Calculated properties

compound  symmetry  system  method  remark  result
Cs3Pb2CdBr9  P-3m1  -  r2SCAN+rVV10  -  zz component of the Pb electric-field-gradient tensor in its principal axis system -0.51 ×10²¹ V/m²; η_Q(Pb) 0.00; zz component of the Cd electric-field-gradient tensor in its principal axis system 0.035 ×10²¹ V/m²; η_Q(Cd) 0.00
SrAgScSe3  P21/m  T/K = 300  DFT (r2SCAN)  -  intragrain lattice thermal conductivity along a for a grain size of 100 nm 0.73 W/m-K; κ_L ∥ b (within one 100 nm grain) 1.3 W/m-K; κ_L ∥ c (within one 100 nm grain) 0.66 W/m-K
Sr1.9Ba1.1V2O8  R-3m  random solid solution  hybrid DFT (HSE06)  The cell didn't keep the structure that is given, since the atoms of one kind of site moved 0.17 Å together, so its values are those of a distorted form  calculated band gap with SOC 5.32 eV; calculated minimum vertical gap between the valence and conduction bands 5.55 eV
TiO2(100) [P42/mnm]/SnTe(100) junction  -  -  r2SCAN+rVV10  -  work of separation (WoS) 0.46 J/m^2; minimum distance across the interface d_min 2.43 angstrom; interfacial dipole energy 0.80 eV
Ba2SnSbTe5  Cmc21  -  r2SCAN+rVV10  -  free-carrier plasma frequency 1.78 eV; root-mean-square Fermi velocity 4.25 ×10⁵ m/s; ρ·λ 73.2 ×10⁻¹⁶ Ω m²; minimum unscreened plasma frequency 0.32 eV; maximum plasma frequency 2.89 eV; ρ × λ (best axis) 30.6 ×10⁻¹⁶ Ω m²
BaThV2O8  I-4m2  -  hybrid DFT (HSE06)  -  calculated bandgap 4.45 eV
Ti3Fe6In2Ga  Immm  -  DFT-PBEsol  -  mean atomic volume 12.9 Å3/atom
Ba4La2Cu2O9  P-4n2  -  r2SCAN+U  -  calculated minimum vertical gap between the valence and conduction bands 1.95 eV